DFT results

Within HSE06 with spin–orbit coupling, RhSi3P3 (P21) is found to have an intrinsic S at 900 K of -60 μV/K.
ZnNaP (P4/nmm) was studied in HSE06 with spin–orbit coupling, where its intrinsic S at 900 K equals -212 μV/K.
Within HSE06 with spin–orbit coupling, Ga4SnSb2Se (I-42m) is found to have a thermoelectric power of the undoped crystal parallel to the a axis at room temperature of -717 μV/K, a thermoelectric power of the undoped crystal parallel to the a axis at 600 K of -350 μV/K, a thermoelectric power of the undoped crystal parallel to the a axis at 900 K of -247 μV/K, a thermoelectric power of the undoped crystal parallel to the c axis at room temperature of -653 μV/K, a thermoelectric power of the undoped crystal parallel to the c axis at 600 K of -347 μV/K and a thermoelectric power of the undoped crystal parallel to the c axis at 900 K of -237 μV/K.
Within HSE06 with spin–orbit coupling, marcasite ruthenium diphosphide is found to have an intrinsic S at 600 K of 346 μV/K and an intrinsic S at 900 K of 216 μV/K.
Within r2SCAN with spin–orbit coupling, Al2BiS4 (P4/nnc) is found to have an intrinsic S at 900 K of 364 μV/K.
Within HSE06 with spin–orbit coupling, RhTaSi (Pnma) is found to have a thermoelectric power of the undoped crystal parallel to the a axis at room temperature of 16 μV/K, a thermoelectric power of the undoped crystal parallel to the a axis at 600 K of 16 μV/K, a thermoelectric power of the undoped crystal parallel to the a axis at 900 K of 11 μV/K, an intrinsic Seebeck coefficient along the b axis at room temperature of 5 μV/K, an intrinsic Seebeck coefficient along the b axis at 600 K of 1 μV/K and an intrinsic Seebeck coefficient along the b axis at 900 K of -3 μV/K.
orthorhombic ruthenium diboride was studied in HSE06 with spin–orbit coupling, where its thermoelectric power of the undoped crystal parallel to the c axis at room temperature equals -4 μV/K, its thermoelectric power of the undoped crystal parallel to the c axis at 600 K equals -9 μV/K and its thermoelectric power of the undoped crystal parallel to the c axis at 900 K equals -15 μV/K.
Within r2SCAN with spin–orbit coupling, Ru2BaGe2 (Fddd) (remark: The undoped crystal's own electrons and holes change the coefficient by 10 μV/K or more up to 10²¹ per cm³ at 300 K, up to 10²¹ at 600 K and up to 10²¹ at 900 K, and the second set's often at heavier doping and lower temperature too. Those values hang on the overlap, and on giving electrons and holes the same relaxation time. HSE06 gives these bands no gap) is found to have a thermoelectric power of the undoped crystal parallel to the c axis at room temperature of 92 μV/K, a thermoelectric power of the undoped crystal parallel to the c axis at 600 K of 102 μV/K and a thermoelectric power of the undoped crystal parallel to the c axis at 900 K of 85 μV/K.